First-principles data

At the revPBE level, rock salt palladium monohydride shows a cell volume of 71.68 Å³ and a number of atoms in the cell of 8.